Calculated properties

LaAcAs2 (R-3m, rhombohedral)
functional: r2SCAN + spin-orbit coupling
valence split off energy: 0.36 eV
valence spin splitting: 0.00 meV
valence spin splitting coefficient α: 0.00 eV Å
conduction spin splitting: 0.00 meV
conduction spin splitting coefficient α: 0.00 eV Å

Cs3Li2CeCl9 (P-3m1, trigonal)
functional: r2SCAN + spin-orbit coupling
valence split off energy: 0.079 eV
valence spin splitting: 0.00 meV
valence spin splitting coefficient α: 0.00 eV Å
conduction spin splitting: 0.00 meV
conduction spin splitting coefficient α: 0.00 eV Å

tetragonal Ag$_2$CuVTe$_4$ (P$\bar{4}$2m)
functional: r2SCAN + spin-orbit coupling
valence split off energy: 0.28 eV
valence spin splitting: 3 meV
valence spin splitting coefficient α: 0.17 eV Å
conduction spin splitting: 0.00 meV
conduction spin splitting coefficient α: 0.06 eV Å

tetragonal CdGaAlSe$_4$ (I$\bar{4}$)
functional: r2SCAN + spin-orbit coupling
valence split off energy: 0.38 eV
valence spin splitting: 0.00 meV
conduction spin splitting: 0.00 meV
conduction spin splitting coefficient α: 0.06 eV Å

MgCd2ZnSe4 (I-4)
functional: r2SCAN + spin-orbit coupling
valence split off energy: 0.36 eV
valence spin splitting: 0.00 meV
valence spin splitting coefficient α: 0.06 eV Å
conduction spin splitting: 0.00 meV

monoclinic Ti$_2$Pd$_2$SnGe (Pm)
functional: r2SCAN + spin-orbit coupling
valence split off energy: 0.11 eV
valence spin splitting: 0.00 meV
conduction spin splitting: 3 meV